According to AM05, SrCaPt$_2$Ga$_2$ (space group P$\bar{3}$m1, No. 164) has a unit-cell volume of 130.4 Å³ and a number of formula units Z of 1.

At the r²SCAN level, Zn2OS (space group I-42d) shows a unit-cell volume (16 atoms) of 243.4 Å³ and a volume per atom of 15.21 Å³.

According to PET-MAD-S 1.6 (machine-learned potential), YGa$_2$BN$_4$ (space group P3m1, No. 156) has a unit-cell volume (8 atoms) of 93.50 Å³.

At the r²SCAN level, KPmO$_2$ (space group R$\bar{3}$m, No. 166) shows a unit-cell volume (hexagonal axes, Z = 3) of 208.7 Å³ and a volume per atom of 17.39 Å³.

At the r2SCAN+rVV10 level, cristobalite-like germanium(IV) selenide (space group I$\bar{4}$2d, No. 122) shows a unit-cell volume of 323.5 Å³ and a number of formula units Z of 4.

According to r²SCAN, Ta$_2$W$_3$Os$_4$ (space group I4/mmm, No. 139) has a unit-cell volume (Z = 2) of 281.7 Å³.

At the SG4 level, TiCu$_6$Al$_5$ (space group Cmmm, No. 65) shows a unit-cell volume of 315.9 Å³ and a number of formula units Z of 2.

At the PET-MAD-S 1.6 (machine-learned potential) level, Au$_2$AgZn$_4$ (space group R$\bar{3}$m, No. 166) shows a unit-cell volume (hexagonal axes, 21 atoms) of 351.6 Å³.